{"formula": "Cm2CF2", "sg": "No. 164", "xc": "r²SCAN", "atomic volume [Å3/atom]": 16.3}